DFT results

Q: What does rev-vdW-DF2 give for monoclinic Hf2ZrS4Se2 (Cm, No. 8)?
A: The harmonic mean of the directional hole effective masses is 0.671 m_0 and the formation energy referenced to the P31m phases of Hf3S4Se2 and Zr3S4Se2 is 0.944 meV/atom.